* EuNbO4 (C2/c): r2SCAN (remark: the magnetic order is undecided) highest magnetic moment on any atom 5.96 μB, volume magnetization μ_0M 0.91 T, ferromagnetic stabilization energy relative to the lowest competing magnetic order 0.0 meV per magnetic atom
* MnFeVTe₃ (R3m, rhombohedral): PBE highest magnetic moment on any atom 4.07 μB, volume magnetization μ_0M 0.00 T, magnitude of the spin polarization at the Fermi level 0.0 %, ferromagnetic stabilization energy relative to the lowest competing magnetic order -71 meV per magnetic atom
* MnNiGe (F4̄3m, cubic): r2SCAN highest magnetic moment on any atom 3.54 μB, volume magnetization μ_0M 0.91 T, magnitude of the spin polarization at the Fermi level 11 %, ferromagnetic stabilization energy relative to the lowest competing magnetic order 116 meV per magnetic atom
* Sc₂FeGa (Fm3̄m, cubic): r2SCAN highest magnetic moment on any atom 2.69 μB, volume magnetization μ_0M 0.00 T, magnitude of the spin polarization at the Fermi level 0.0 %
* CuFe₂TiO₆ (P1, triclinic): r2SCAN+U highest magnetic moment on any atom 3.92 μB, volume magnetization μ_0M 1.02 T, ferromagnetic stabilization energy relative to the lowest competing magnetic order 3.4 meV per magnetic atom
* FeGa₂S₄ (iron thiogallate) (I4̄2m, tetragonal): r2SCAN+rVV10 highest magnetic moment on any atom 3.24 μB, volume magnetization μ_0M 0.00 T, ferromagnetic stabilization energy relative to the lowest competing magnetic order -17 meV per magnetic atom
* HfFeSb (F4̄3m, cubic): r2SCAN highest magnetic moment on any atom 1.52 μB, volume magnetization μ_0M 0.20 T, magnitude of the spin polarization at the Fermi level 100 %, ferromagnetic stabilization energy relative to the lowest competing magnetic order 18 meV per magnetic atom
* NiTi2Te4 (C2/m): r2SCAN+rVV10 highest magnetic moment on any atom 0.53 μB, volume magnetization μ_0M 0.00 T, magnitude of the spin polarization at the Fermi level 44 %
* UB₂ (uranium diboride) (P6/mmm, hexagonal): r2SCAN (remark: the magnetic order is undecided) highest magnetic moment on any atom 1.02 μB, volume magnetization μ_0M 0.42 T, magnitude of the spin polarization at the Fermi level 20 %, ferromagnetic stabilization energy relative to the lowest competing magnetic order 2.4 meV per magnetic atom
* CaIrF₆ (R3̄, rhombohedral): r2SCAN (remark: the magnetic order is undecided) highest magnetic moment on any atom 0.52 μB, volume magnetization μ_0M 0.10 T, ferromagnetic stabilization energy relative to the lowest competing magnetic order 0.0 meV per magnetic atom
* Cu₃Au₂O₆ (C2, monoclinic): r2SCAN highest magnetic moment on any atom 0.57 μB, volume magnetization μ_0M 0.00 T
* TaCo₂Ir (P4/mmm, tetragonal): r2SCAN highest magnetic moment on any atom 1.04 μB, volume magnetization μ_0M 0.36 T, magnitude of the spin polarization at the Fermi level 63 %, ferromagnetic stabilization energy relative to the lowest competing magnetic order 18 meV per magnetic atom